Calculated properties

HSE06 predicts that Cs3Na2LaBr9 (P-3m1, No. 164) has a theoretical gap of one spin of 5.62 eV.

r2SCAN predicts that AlAsSe4 (C2/c, No. 15) has a r2SCAN gap without the coupling of 1.00 eV.

r2SCAN gives Y2AgZn4Al3 (P-4m2, No. 115) a shear modulus of 40.9 GPa, a Young's modulus of 106 GPa, a Poisson ratio of 0.29, a density of 5.61 g/cm³, a hydrostatic bulk modulus of 84.7 GPa and a universal anisotropy index of 0.14.

r²SCAN+rVV10 predicts that CoPdTe4 (C2/m, No. 12) has an elastic constant (C46) of -1.4 GPa.